| Formula | Symmetry | Case | Theory | Remark | Static permittivity | lab value |
|---|---|---|---|---|---|---|
| Na2NiO2 | #36 | - | r2SCAN+U | - | 7.3 | - |
| Cr3B7O13Cl | F-43c | - | r2SCAN+U and HSE06 | - | 14.1 | - |
| monoclinic BIT | - | - | r2SCANh | - | 89.8 | Bi4Ti3O12 (phase not stated): static permittivity = 108 (ceramic) |
| YTa(PO4)2(SO4) | Cc | - | r2SCAN | - | 8.7 | - |
| caesium hexafluorouranate(V) | #148 | - | r2SCAN+U and HSE06 | - | 5.3 | - |
| perovskite erbium ferrite | - | - | HSE06 | - | 25.7 | - |
| ZnGa2SeSTe2 | #1 | -2% (100) biaxial strain | r2SCAN | - | 10.7 | - |
| Ga2AlBP4 | #121 | - | r2SCAN | - | 10.8 | - |
| Ca2Mg5Si8O22(OH)2 | C2/m | - | LDA | - | 6.9 | static permittivity = 7.6 (tremolite) |
| Zn2PtO4 | #95 | - | r2SCAN | - | 10.5 | - |
| Zn2SnGeP4 | #82 | - | r2SCAN | - | 12.6 | - |
| Na2B2O4(OH)4·6H2O | #2 | - | r2SCAN and r2SCAN+rVV10 | - | 5.0 | - |
| Be5S4Te | I-4m2 | - | r2SCAN | - | 7.6 | - |
| La4S2TeSeH4 | #12 | +0.75% (010) biaxial strain | r2SCAN | - | 15.5 | - |
| ordered K0.75Na0.25Cl | #65 | - | PBEsol | - | 6.3 | - |
| CsBaP | #129 | - | PBEsol | doubtful | 11.4 | - |
| BaSrCdB2O6 | #8 | - | PBEsol | - | 13.3 | - |
| orthorhombic barium metaniobate | #20 | - | HSE06 | - | 48.5 | BaNb2O6 (orthorhombic): static permittivity = 30 (ceramic, at microwave frequencies) |
| calcium carbonate-IIIb | - | - | r2SCAN | - | 8.1 | CaCO3 (calcite, R-3c): static permittivity = 8 |
| ScInS2 | #194 | - | r2SCAN | - | 60.5 | - |
| dicobalt chloride trihydroxide | #12 | - | r2SCAN+U and HSE06 | - | 5.8 | - |
| MgAl2Se4 | #82 | - | r2SCAN | - | 7.4 | - |
| SrTe2F10 | #15 | - | r2SCAN and r2SCAN+rVV10 | - | 9.5 | - |
| TlPN2 | Fd-3m | - | PBEsol | doubtful | 74.2 | - |
| silver zinc phosphate | #14 | - | r2SCAN | - | 6.9 | - |
| Cs3KS2 | P-4m2 | - | PBEsol | - | 7.5 | - |
| beta-PrZnPO | #166 | - | r2SCAN | - | 18.0 | - |
| Ba7Cl2F12 | P-6 | - | r2SCAN | - | 9.8 | - |
| KLaS2 | R-3m | -3% uniaxial strain along [1-100] | r2SCAN | - | 11.8 | - |
| Lu2GeO5 | #15 | - | r2SCAN | - | 11.7 | - |
| FeB4O7 | #11 | - | r2SCAN+U and HSE06 | - | 9.0 | - |
| Ga2SiS | #122 | - | r2SCAN | - | 13.9 | - |